Calculated properties

[r²SCAN+rVV10] tetragonal AgSeTe (I4mm): energy above the convex hull = 37 meV/atom, cohesive energy per atom = 2.83 eV/atom, density of states at the Fermi level = 0.40 per eV per atom, γ_band = 2.85 mJ/(mol K²), density = 7.24 g/cm3, ΔE_f with SOC = -0.030 eV/atom
[r2SCAN] tetragonal Co14FeGe (P4/mmm): energy above the convex hull = 67 meV/atom, cohesive energy per atom = 4.65 eV/atom, density of states at the Fermi level = 0.67 per eV per atom, γ_band = 25.3 mJ/(mol K²), density = 8.95 g/cm3
[PBEsol+DMFT] tetragonal Co2Gd3Zn (P4/mmm): electronic heat capacity coefficient = 18.354 mJ/(mol K²)
[r2SCAN] tetragonal CoFe3 (P4/nmm): energy above the convex hull = 0.0 meV/atom, cohesive energy per atom = 4.81 eV/atom, density of states at the Fermi level = 0.38 per eV per atom, γ_band = 3.56 mJ/(mol K²), density = 8.17 g/cm3